At the PET-OMAD-S (machine-learned potential) level, scheelite-type KTcO4 (space group I41/a) shows a compression modulus of 22 GPa.
According to DFT (r2SCAN), La2Rh3IrAs4 (space group P-4m2) has a μ_0M_s of 0.029 T and a P(EF) of 18 %.